CuFe2O4 (C2/m) by r2SCAN+U → net moment m per formula unit 0.00 Bohr magnetons
CoAgNi<sub>4</sub>Ga<sub>2</sub> (I4/mmm, #139) by SCAN+rVV10 (remark: another spin order may be lower) → net moment m per formula unit 2.19 Bohr magnetons